{"formula": "Hf2CS MAX phase", "xc": "r²SCAN", "cell volume (Z = 2) [Å³]": 118.9, "volume per atom [Å³]": 14.86}
{"formula": "orthorhombic DyV8O12", "sg": "Imm2, No. 44", "xc": "r2SCAN+U", "unit cell volume (Z = 4) [Å³]": 945.0}
{"formula": "B2 AlNi", "sg": "Pm-3m", "xc": "MS2", "unit cell volume (2 atoms) [Å³]": 23.34}
{"formula": "monoclinic SnWTe4", "sg": "P2/m, No. 10", "xc": "r²SCAN", "unit cell volume (Z = 1) [Å³]": 184.1, "volume per atom [Å³]": 30.68}
{"formula": "Sc3LaC", "sg": "Pm-3m", "xc": "LDA", "unit cell volume (5 atoms) [Å³]": 98.58}
{"formula": "tetragonal MgCd2HgS4", "sg": "I-42m, No. 121", "xc": "HSE06", "volume of the unit cell (16 atoms) [Å³]": 397.9}
{"formula": "rhombohedral LiBa2Zn", "sg": "R3m, No. 160", "xc": "rev-vdW-DF2", "volume of the unit cell (hexagonal axes, Z = 3) [Å³]": 478.1}
{"formula": "rhombohedral PbCd3Se4", "sg": "R3m, No. 160", "xc": "GGA-PBEsol", "cell volume V (hexagonal axes) [Å³]": 732.7, "number of formula units Z": 3}
{"formula": "hexagonal NiAg", "sg": "P-6m2, No. 187", "xc": "r²SCAN", "unit cell volume [Å³]": 27.90, "number of formula units Z": 1}
{"formula": "Cr4SiB4", "sg": "Immm", "xc": "GGA-PBEsol", "cell volume V (18 atoms) [Å³]": 152.1}
{"formula": "trigonal Ta12Nb3Hg3N7", "sg": "P-31m, No. 162", "xc": "r²SCAN", "conventional cell volume [Å³]": 720.5, "number of atoms in the cell": 50}
{"formula": "tetragonal TmBi2Se4Br", "sg": "P4/mmm, No. 123", "xc": "r²SCAN", "unit cell volume (Z = 1) [Å³]": 234.8, "volume per atom [Å³]": 29.34}